Q: What does PBEsol give for zinc-blende gallium phosphide (under 4 GPa pressure) (remark: doubtful)?
A: The mean Grüneisen parameter at 300 K is 0.563.
Experimentally, GaP (F-43m) at ambient pressure has a Grüneisen parameter of 0.76 (high-temperature value, thermal expansion).

Task: estimate the PBE result for face-centered cubic lithium (remark: doubtful).
Answer: mean Grüneisen parameter at 300 K 0.864
In experiments on Li (Im-3m), the Grüneisen parameter is 0.93 (thermal expansion).

Task: estimate the PBEsol result for NaLiS in F-43m (remark: doubtful).
Answer: mean Grüneisen parameter at 300 K 1.503

Task: estimate the PBEsol result for body-centered cubic molybdenum (remark: doubtful).
Answer: mean Grüneisen parameter at 300 K 1.654
Experimentally, it has a Grüneisen parameter of 1.6 (bcc).

Q: What does PBEsol give for antiperovskite Sr₃PbO in Pm-3m (remark: doubtful)?
A: The mean Grüneisen parameter at 300 K is 1.530.